Simulation summary

MnNi4Sn (F-43m) by r²SCAN => conventional cell volume 304.8 Å³, number of formula units Z 4, volume per atom 12.70 Å³